Simulation summary

lead palladium sulfide (PbPdS) (P2₁3, #198) by r²SCAN+rVV10 => formation energy per atom -0.4 eV per atom
potassium lithium gold phosphide (K₃LiAu₂P₂) (C2/m, #12) by r²SCAN+rVV10 => formation energy per atom -0.6 eV per atom
rubidium hydride (RbH) (Pm3̄m, #221) by r²SCAN => formation energy per atom -0.2 eV per atom; vs expt.: RbH (Fm-3m): formation enthalpy -54.34 kJ/mol
VOF3 (Imm2) by HSE06+D3 => formation energy per atom -2.7 eV per atom